Computed values

Crystal  Space group  Case  Theory  Highest power factor over relaxation time (with a coefficient of at least 100 microvolt per K, 600 K) [×10¹⁰ W/(m K² s)]  Highest power factor over relaxation time (with a coefficient of at least 100 microvolt per K, 900 K) [×10¹⁰ W/(m K² s)]
AlGaCu2Te4  #121  hole-type charge carriers  HSE06 + SOC  17  38